| Compound | Space group | Functional | Result |
|---|---|---|---|
| EuZr(PO$_4$)$_2$ | C2/m | r2SCAN | unit cell volume (Z = 2) 333.4 Å³ |
| Ta$_2$Ge$_3$ | I4/mmm | HSE06 | unit cell volume (10 atoms) 163.0 Å³; volume per atom 16.30 Å³ |
| AlGa$_3$O$_6$ | R-3 | r2SCAN | unit cell volume (hexagonal axes) 564.4 Å³; number of formula units Z 6 |
| Zr3NiCu2Al3 | P-62m | PBEsol | unit cell volume 143.7 Å³; number of formula units Z 1 |